According to DFT (r2SCAN), tetragonal CoFeLi2As2 [P-4m2] has a conventional cell volume of 90.12 Å³ and a number of formula units Z of 1.

At the r2SCAN+U level, cubic CrF3 [Pm-3m] shows a conventional cell volume (4 atoms) of 55.36 Å³.

At the r2SCAN+rVV10 level, triclinic Cs4S7 [P1] shows a conventional cell volume of 371.1 Å³ and a number of atoms in the cell of 11.

At the hybrid DFT (HSE06) level, PbZrO3 [Amm2] shows a conventional cell volume of 146.0 Å³, a number of atoms in the cell of 10 and a volume per atom of 14.60 Å³.

At the DFT (LDA) level, trigonal Ga3InS4 [P3m1] shows a conventional cell volume of 174.3 Å³, a number of formula units Z of 1 and a volume per atom of 21.79 Å³.

At the PET-OMat-S (machine-learned potential) level, orthorhombic Sn2PtPd2 [Cmc21] shows a conventional cell volume (20 atoms) of 363.4 Å³ and a volume per atom of 18.17 Å³.

According to DFT (PBEsol), monoclinic SiGe3N4 [Pm] has a conventional cell volume of 112.3 Å³, a number of formula units Z of 1 and a volume per atom of 14.04 Å³.

At the DFT (r2SCAN) level, tetragonal AlCu2Hf [P4mm] shows a conventional cell volume (4 atoms) of 59.14 Å³.

According to hybrid DFT (HSE06), HfIrNi [Cmcm] has a conventional cell volume (12 atoms) of 187.1 Å³.

According to DFT (r2SCAN), orthorhombic SnGa2BeAs4 [Pmn21] has a conventional cell volume of 359.5 Å³ and a number of atoms in the cell of 16.

According to DFT (PBEsol), triclinic PtPdTe10 [P-1] has a conventional cell volume (Z = 1) of 335.9 Å³.

At the rev-vdW-DF2 level, tetragonal AgTlSe [P4/nmm] shows a conventional cell volume of 152.0 Å³ and a number of atoms in the cell of 6.

At the hybrid DFT (HSE06) level, tetragonal ZnPb3S4 [P4/mmm] shows a conventional cell volume of 198.0 Å³, a number of atoms in the cell of 8 and a volume per atom of 24.74 Å³.

At the MACE-MPA-0+D3(BJ) (machine-learned potential) level, monoclinic C3H5AuClN [P21/m] (remark: doubtful: it relaxed to a cell whose proportions differ from the given one's by over 8%) shows a conventional cell volume of 298.5 Å³, a number of atoms in the cell of 22 and a volume per atom of 13.57 Å³.

According to B3LYP, hexagonal NaKO2 [P63/mmc] has a conventional cell volume of 126.2 Å³ and a number of formula units Z of 2.

At the DFT (PBE) level, tetragonal BiZn3 [I4/mmm] shows a conventional cell volume of 164.9 Å³ and a number of formula units Z of 2.

At the HISS level, orthorhombic ZnHgCd2STe3 [Amm2] shows a conventional cell volume of 489.4 Å³, a number of atoms in the cell of 16 and a volume per atom of 30.59 Å³.

According to HSE06+D3, monoclinic BeTe4SeO10F4 [Pm] has a conventional cell volume of 290.0 Å³ and a number of formula units Z of 1.

According to DFT (PBEsol), BaSr4N2Te2 [C2/m] has a conventional cell volume (Z = 2) of 545.8 Å³.

According to DFT (r2SCAN), triclinic Cr2Ag2O7 [P-1] has a conventional cell volume of 291.9 Å³ and a number of formula units Z of 2.

At the PET-OMat-S+D3(BJ) (machine-learned potential) level, Li6AsP [P-6m2] shows a conventional cell volume of 112.8 Å³ and a number of formula units Z of 1.

At the DFT (r2SCAN) level, monoclinic AlLiF4 [P21/c] shows a conventional cell volume (12 atoms) of 116.0 Å³ and a volume per atom of 9.670 Å³.

At the DFT (r2SCAN) level, Ba2ZnHgO4 [P2/m] shows a conventional cell volume of 187.1 Å³ and a number of atoms in the cell of 8.

According to DFT (r2SCAN), tetragonal Pt12TiSc3 [P4/mmm] has a conventional cell volume (16 atoms) of 249.0 Å³.